PET-MAD-S 1.6 (machine-learned potential) run on GaAl2P3 (P3m1) finished: mean κ_lat (T = 300 K) = 50.08 W/m·K, lattice thermal conductivity κ⊥ (normal to c) at 300 K = 57.63 W/m·K, lattice thermal conductivity parallel to c (300 K) = 34.98 W/m·K, κl,avg (300 K, no isotope scattering) = 51.20 W/m·K
PET-OMAD-S (machine-learned potential) run on diamond (C) finished: mean κ_lat (T = 300 K) = 1988 W/m·K, κl,avg (300 K, no isotope scattering) = 2653 W/m·K; vs observed: thermal conductivity = 2000 W/(m K) (diamond)